Simulation summary

Crystal; Space group; Case; Theory; Result
Heusler MnCo2Ge; -; -0.8% strain applied along the [111] axis; DFT (PBEsol); frequency of the lowest Γ-point optical mode (negative values denote imaginary frequencies) 222.6 cm⁻¹
Cd5SSe4; I-4; -; PET-OMat-S (machine-learned potential); "frequency of the lowest Γ-point optical mode (negative values denote imaginary frequencies) 46.81 cm⁻¹; directionally averaged lattice thermal conductivity κL at room temperature 9.702 W/m·K; 300 K lattice thermal conductivity (LTC) transverse to the c axis 9.855 W/m·K; lattice thermal conductivity in the c direction at room temperature 9.396 W/m·K; κl,avg (300 K, no isotope scattering) 9.965 W/m·K"
CaMg2PAs; P3m1; -; DFT (PBEsol); "frequency of the lowest Γ-point optical mode (negative values denote imaginary frequencies) 134.4 cm⁻¹; mean high-frequency relative permittivity 8.644; directionally averaged lattice thermal conductivity κL at room temperature 5.234 W/m·K; 300 K lattice thermal conductivity (LTC) transverse to the c axis 5.553 W/m·K; lattice thermal conductivity in the c direction at room temperature 4.598 W/m·K; κl,avg (300 K, no isotope scattering) 5.303 W/m·K"
CdHgZn2S4; Cm; -1.5% strain applied along the [010] axis; DFT (PBEsol); frequency of the lowest Γ-point optical mode (negative values denote imaginary frequencies) 27.76 cm⁻¹
CaGeI4; C2/m; -; rVV10; frequency of the lowest Γ-point optical mode (negative values denote imaginary frequencies) 39.02 cm⁻¹
LiNbO3-type lithium metatantalate; -; uniaxial ε_[0001] = +3%, ε⊥ = 0; PET-OMat-S (machine-learned potential); frequency of the lowest Γ-point optical mode (negative values denote imaginary frequencies) 135.4 cm⁻¹
Cs2TaSCl5; I4mm; -; r2SCAN meta-GGA; "frequency of the lowest Γ-point optical mode (negative values denote imaginary frequencies) 47.71 cm⁻¹; mean high-frequency relative permittivity 3.017; mean long-wavelength refractive index 1.737; double refraction (ne − no) 0.055"
Cu2AlBS4; I-4; +1.6% biaxial strain in the (001) plane, other dimensions held; HISS; frequency of the lowest Γ-point optical mode (negative values denote imaginary frequencies) 86.39 cm⁻¹
LaLuSi2O7; C2; constrained to the YLuSi2O7 lattice; DFT (PBEsol); "frequency of the lowest Γ-point optical mode (negative values denote imaginary frequencies) 49.84 cm⁻¹; mean high-frequency relative permittivity 3.448; mean long-wavelength refractive index 1.857"
WC-type molybdenum monophosphide; -; -; optB88-vdW; frequency of the lowest Γ-point optical mode (negative values denote imaginary frequencies) 380.9 cm⁻¹
Cd2Mg2SeTe3; P3m1; shear strain of +3% between the [1-100] and [11-20] directions; DFT (PBEsol); frequency of the lowest Γ-point optical mode (negative values denote imaginary frequencies) 22.51 cm⁻¹
KNa4CuO2Se; P4/mmm; -; N12; "frequency of the lowest Γ-point optical mode (negative values denote imaginary frequencies) -64.46 cm⁻¹; mean high-frequency relative permittivity 3.494; mean long-wavelength refractive index 1.869; double refraction (ne − no) 0.032"